r2SCAN run on monoclinic Y3AgSn3 (space group C2/m) finished: convex hull distance ΔE_hull = 43 meV per atom, energy of cohesion = 4.30 eV atom⁻¹, electronic density of states at the Fermi level N(EF) = 0.49 per eV per atom, bare electronic specific heat coefficient γ = 8.05 mJ/(mol K²), density = 6.68 g/cm³, formation energy per atom including spin-orbit coupling = -0.731 eV atom⁻¹
r2SCAN run on orthorhombic TaNb2Sn (space group Ama2) finished: convex hull distance ΔE_hull = 2 meV per atom, energy of cohesion = 6.20 eV atom⁻¹, electronic density of states at the Fermi level N(EF) = 1.23 per eV per atom, bare electronic specific heat coefficient γ = 11.60 mJ/(mol K²), density = 10.83 g/cm³, formation energy per atom including spin-orbit coupling = -0.182 eV atom⁻¹